{"compound": "Ac2NpPuN6 (actinium neptunium plutonium nitride)", "space_group": "P2_1/c", "method": "DFT-r2SCAN", "hole mass (at 9° from a) [m_e]": 2.5, "hole mass (along b) [m_e]": 4.3, "hole mass (at 9° from the normal to the ab plane) [m_e]": 8.6}
{"compound": "YNb2Ru5B2 (yttrium niobium ruthenium boride)", "space_group": "Cmmm", "method": "DFT-r2SCAN", "states at the Fermi level [per eV per atom]": 0.36}
{"compound": "C4H10N2O2", "space_group": "Pnma", "method": "DFT-HSE06", "theoretical band gap [eV]": 6.12}
{"compound": "intermetallic AlNb2W3", "space_group": "P4/mmm", "method": "DFT-HSE06", "remark": "without LO-TO splitting", "top optical phonon [cm-1]": 346}